{"compound": "Zr₃SnP", "space_group": "Cmcm, #63", "method": "r²SCAN", "unscreened plasma frequency [eV]": 2.82, "r.m.s. Fermi speed [×10⁵ m/s]": 3.29, "product of electrical resistivity ρ and carrier mean free path λ [×10⁻¹⁶ Ω m²]": 21.8, "lowest plasma frequency ω_p [eV]": 2.28, "maximum plasma energy ħω_p [eV]": 3.46, "resistivity–mean free path product along the best axis [×10⁻¹⁶ Ω m²]": 15.3}
{"compound": "TiS (titanium monosulfide)", "space_group": "P6̄m2, #187", "method": "r²SCAN", "unscreened plasma frequency [eV]": 1.32, "r.m.s. Fermi speed [×10⁵ m/s]": 2.60, "product of electrical resistivity ρ and carrier mean free path λ [×10⁻¹⁶ Ω m²]": 86.1, "lowest plasma frequency ω_p [eV]": 1.27, "maximum plasma energy ħω_p [eV]": 1.41, "resistivity–mean free path product along the best axis [×10⁻¹⁶ Ω m²]": 81.0}
{"compound": "Y₂Pt₄AgGa₃", "space_group": "P4̄m2, #115", "method": "r²SCAN", "unscreened plasma frequency [eV]": 4.20, "r.m.s. Fermi speed [×10⁵ m/s]": 5.46, "product of electrical resistivity ρ and carrier mean free path λ [×10⁻¹⁶ Ω m²]": 16.1, "lowest plasma frequency ω_p [eV]": 3.92, "maximum plasma energy ħω_p [eV]": 4.34, "resistivity–mean free path product along the best axis [×10⁻¹⁶ Ω m²]": 14.6}
{"compound": "HfTi₂Pd₄As₄", "space_group": "Pm, #6", "method": "r²SCAN", "unscreened plasma frequency [eV]": 0.84, "r.m.s. Fermi speed [×10⁵ m/s]": 1.91, "product of electrical resistivity ρ and carrier mean free path λ [×10⁻¹⁶ Ω m²]": 148, "lowest plasma frequency ω_p [eV]": 0.59, "maximum plasma energy ħω_p [eV]": 1.00, "resistivity–mean free path product along the best axis [×10⁻¹⁶ Ω m²]": 100}
{"compound": "BaPd₄P₂", "space_group": "P4₂/mnm, #136", "method": "r²SCAN", "unscreened plasma frequency [eV]": 3.78, "r.m.s. Fermi speed [×10⁵ m/s]": 4.45, "product of electrical resistivity ρ and carrier mean free path λ [×10⁻¹⁶ Ω m²]": 16.4, "lowest plasma frequency ω_p [eV]": 3.46, "maximum plasma energy ħω_p [eV]": 4.34, "resistivity–mean free path product along the best axis [×10⁻¹⁶ Ω m²]": 14.8}
{"compound": "TiMn6Al5", "space_group": "Immm", "method": "r²SCAN", "unscreened plasma frequency [eV]": 3.89, "r.m.s. Fermi speed [×10⁵ m/s]": 4.20, "product of electrical resistivity ρ and carrier mean free path λ [×10⁻¹⁶ Ω m²]": 17.7, "lowest plasma frequency ω_p [eV]": 3.33, "maximum plasma energy ħω_p [eV]": 4.20, "resistivity–mean free path product along the best axis [×10⁻¹⁶ Ω m²]": 15.3}
{"compound": "Y₃Al₂Sn₄", "space_group": "C2/m, #12", "method": "r²SCAN", "unscreened plasma frequency [eV]": 2.98, "r.m.s. Fermi speed [×10⁵ m/s]": 4.99, "product of electrical resistivity ρ and carrier mean free path λ [×10⁻¹⁶ Ω m²]": 29.5, "lowest plasma frequency ω_p [eV]": 2.66, "maximum plasma energy ħω_p [eV]": 3.42, "resistivity–mean free path product along the best axis [×10⁻¹⁶ Ω m²]": 24.0}
{"compound": "Ag₂CoCr₂S₆", "space_group": "C2/m, #12", "method": "r²SCAN", "unscreened plasma frequency [eV]": 0.28, "r.m.s. Fermi speed [×10⁵ m/s]": 1.06, "product of electrical resistivity ρ and carrier mean free path λ [×10⁻¹⁶ Ω m²]": 686, "lowest plasma frequency ω_p [eV]": 0.21, "maximum plasma energy ħω_p [eV]": 0.36, "resistivity–mean free path product along the best axis [×10⁻¹⁶ Ω m²]": 430}
{"compound": "NiIr₃", "space_group": "Imm2, #44", "method": "r²SCAN", "unscreened plasma frequency [eV]": 5.87, "r.m.s. Fermi speed [×10⁵ m/s]": 4.61, "product of electrical resistivity ρ and carrier mean free path λ [×10⁻¹⁶ Ω m²]": 7.38, "lowest plasma frequency ω_p [eV]": 4.76, "maximum plasma energy ħω_p [eV]": 6.93, "resistivity–mean free path product along the best axis [×10⁻¹⁶ Ω m²]": 5.90}
{"compound": "SrPt₂InSn", "space_group": "P2₁/m, #11", "method": "r²SCAN", "unscreened plasma frequency [eV]": 4.18, "r.m.s. Fermi speed [×10⁵ m/s]": 5.76, "product of electrical resistivity ρ and carrier mean free path λ [×10⁻¹⁶ Ω m²]": 17.1, "lowest plasma frequency ω_p [eV]": 3.36, "maximum plasma energy ħω_p [eV]": 5.00, "resistivity–mean free path product along the best axis [×10⁻¹⁶ Ω m²]": 12.1}
{"compound": "Y₃AgGa", "space_group": "Cmcm, #63", "method": "r²SCAN", "unscreened plasma frequency [eV]": 1.80, "r.m.s. Fermi speed [×10⁵ m/s]": 2.27, "product of electrical resistivity ρ and carrier mean free path λ [×10⁻¹⁶ Ω m²]": 39.3, "lowest plasma frequency ω_p [eV]": 1.24, "maximum plasma energy ħω_p [eV]": 2.03, "resistivity–mean free path product along the best axis [×10⁻¹⁶ Ω m²]": 31.4}
{"compound": "PdGa₂", "space_group": "Fm3̄m, #225", "method": "r²SCAN", "unscreened plasma frequency [eV]": 8.73, "r.m.s. Fermi speed [×10⁵ m/s]": 12.0, "product of electrical resistivity ρ and carrier mean free path λ [×10⁻¹⁶ Ω m²]": 7.87}
{"compound": "Rh₂Ga₉", "space_group": "P2₁/c, #14", "method": "r²SCAN", "unscreened plasma frequency [eV]": 3.31, "r.m.s. Fermi speed [×10⁵ m/s]": 5.50, "product of electrical resistivity ρ and carrier mean free path λ [×10⁻¹⁶ Ω m²]": 26.8, "lowest plasma frequency ω_p [eV]": 2.60, "maximum plasma energy ħω_p [eV]": 3.90, "resistivity–mean free path product along the best axis [×10⁻¹⁶ Ω m²]": 20.8}
{"compound": "TmTe₂", "space_group": "P4/nmm, #129", "method": "r2SCAN+rVV10", "unscreened plasma frequency [eV]": 5.11, "r.m.s. Fermi speed [×10⁵ m/s]": 13.9, "product of electrical resistivity ρ and carrier mean free path λ [×10⁻¹⁶ Ω m²]": 26.7, "lowest plasma frequency ω_p [eV]": 0.31, "maximum plasma energy ħω_p [eV]": 6.26, "resistivity–mean free path product along the best axis [×10⁻¹⁶ Ω m²]": 17.8}
{"compound": "La2Pd9Al", "space_group": "Cmmm", "method": "r²SCAN", "unscreened plasma frequency [eV]": 3.57, "r.m.s. Fermi speed [×10⁵ m/s]": 4.68, "product of electrical resistivity ρ and carrier mean free path λ [×10⁻¹⁶ Ω m²]": 19.0, "lowest plasma frequency ω_p [eV]": 3.02, "maximum plasma energy ħω_p [eV]": 4.15, "resistivity–mean free path product along the best axis [×10⁻¹⁶ Ω m²]": 14.2}
{"compound": "YAu₄Al₃", "space_group": "P4/mmm, #123", "method": "r²SCAN", "unscreened plasma frequency [eV]": 6.01, "r.m.s. Fermi speed [×10⁵ m/s]": 7.71, "product of electrical resistivity ρ and carrier mean free path λ [×10⁻¹⁶ Ω m²]": 11.8, "lowest plasma frequency ω_p [eV]": 4.94, "maximum plasma energy ħω_p [eV]": 6.48, "resistivity–mean free path product along the best axis [×10⁻¹⁶ Ω m²]": 10.7}
{"compound": "ordered BaCu₃Ga₀.₅Al₀.₅", "space_group": "R3̄m, #166", "method": "r²SCAN", "unscreened plasma frequency [eV]": 3.33, "r.m.s. Fermi speed [×10⁵ m/s]": 4.27, "product of electrical resistivity ρ and carrier mean free path λ [×10⁻¹⁶ Ω m²]": 20.2, "lowest plasma frequency ω_p [eV]": 3.23, "maximum plasma energy ħω_p [eV]": 3.37, "resistivity–mean free path product along the best axis [×10⁻¹⁶ Ω m²]": 20.2}
{"compound": "Ba₃Ag₂Zn₂P₄", "space_group": "P3̄m1, #164", "method": "r2SCAN+rVV10", "unscreened plasma frequency [eV]": 0.83, "r.m.s. Fermi speed [×10⁵ m/s]": 4.24, "product of electrical resistivity ρ and carrier mean free path λ [×10⁻¹⁶ Ω m²]": 341, "maximum plasma energy ħω_p [eV]": 1.02, "resistivity–mean free path product along the best axis [×10⁻¹⁶ Ω m²]": 228}
{"compound": "Cu2InSn", "space_group": "Amm2", "method": "r²SCAN", "unscreened plasma frequency [eV]": 8.24, "r.m.s. Fermi speed [×10⁵ m/s]": 12.5, "product of electrical resistivity ρ and carrier mean free path λ [×10⁻¹⁶ Ω m²]": 9.31, "lowest plasma frequency ω_p [eV]": 7.22, "maximum plasma energy ħω_p [eV]": 9.14, "resistivity–mean free path product along the best axis [×10⁻¹⁶ Ω m²]": 7.61}
{"compound": "CrCoAs", "space_group": "Pnma, #62", "method": "r²SCAN", "unscreened plasma frequency [eV]": 1.81, "r.m.s. Fermi speed [×10⁵ m/s]": 2.23, "product of electrical resistivity ρ and carrier mean free path λ [×10⁻¹⁶ Ω m²]": 35.5, "lowest plasma frequency ω_p [eV]": 1.64, "maximum plasma energy ħω_p [eV]": 2.07, "resistivity–mean free path product along the best axis [×10⁻¹⁶ Ω m²]": 26.2}
{"compound": "NbPd14Zn", "space_group": "P4/mmm", "method": "r²SCAN", "unscreened plasma frequency [eV]": 3.80, "r.m.s. Fermi speed [×10⁵ m/s]": 3.06, "product of electrical resistivity ρ and carrier mean free path λ [×10⁻¹⁶ Ω m²]": 13.0, "lowest plasma frequency ω_p [eV]": 3.40, "maximum plasma energy ħω_p [eV]": 3.99, "resistivity–mean free path product along the best axis [×10⁻¹⁶ Ω m²]": 12.4}
{"compound": "Ba₂Zn₃In₄Ga", "space_group": "P4̄m2, #115", "method": "r²SCAN", "unscreened plasma frequency [eV]": 4.62, "r.m.s. Fermi speed [×10⁵ m/s]": 7.64, "product of electrical resistivity ρ and carrier mean free path λ [×10⁻¹⁶ Ω m²]": 18.4, "lowest plasma frequency ω_p [eV]": 3.38, "maximum plasma energy ħω_p [eV]": 5.13, "resistivity–mean free path product along the best axis [×10⁻¹⁶ Ω m²]": 14.8}
{"compound": "SrAu₆Al", "space_group": "R3̄m, #166", "method": "r²SCAN", "unscreened plasma frequency [eV]": 4.55, "r.m.s. Fermi speed [×10⁵ m/s]": 9.36, "product of electrical resistivity ρ and carrier mean free path λ [×10⁻¹⁶ Ω m²]": 23.4, "lowest plasma frequency ω_p [eV]": 2.24, "maximum plasma energy ħω_p [eV]": 5.34, "resistivity–mean free path product along the best axis [×10⁻¹⁶ Ω m²]": 17.1}
{"compound": "Ag₂Sn₃Se₆", "space_group": "C2/m, #12", "method": "r²SCAN", "unscreened plasma frequency [eV]": 3.51, "r.m.s. Fermi speed [×10⁵ m/s]": 6.71, "product of electrical resistivity ρ and carrier mean free path λ [×10⁻¹⁶ Ω m²]": 28.3, "lowest plasma frequency ω_p [eV]": 3.11, "maximum plasma energy ħω_p [eV]": 3.95, "resistivity–mean free path product along the best axis [×10⁻¹⁶ Ω m²]": 22.8}